[HISS] Ba2FeTaO6 (Fm-3m) (remark: not the ground state): volume of the unit cell = 525.4 Å³, number of formula units Z = 4, volume per atom = 13.13 Å³
[hybrid DFT (HSE06)] monoclinic CaGeAs2O8 (No. 12): unit cell volume (24 atoms) = 303.2 Å³
[PET-MAD (a learned potential that was trained on r2SCAN), at its own relaxed structure and not DFT's] cubic LaIr2 (No. 227): volume of the unit cell = 460.1 Å³, number of atoms in the cell = 24
[SG4] trigonal Nb4VMo (No. 164): cell volume V = 98.36 Å³, number of atoms in the cell = 6, volume per atom = 16.39 Å³
[DFT (r2SCAN)] tetragonal CrHfN (No. 129): conventional cell volume = 73.14 Å³, number of formula units Z = 2, volume per atom = 12.19 Å³
[PET-OMAD-S (machine-learned potential)] hexagonal CsLiS (No. 194): volume of the unit cell = 158.0 Å³, number of atoms in the cell = 6
[PET-OMat-S (machine-learned potential)] Zr2InN MAX phase: conventional cell volume (Z = 2) = 141.5 Å³
[OFR2] orthorhombic TaNbGe (No. 69): volume of the unit cell = 399.8 Å³, number of atoms in the cell = 24, volume per atom = 16.66 Å³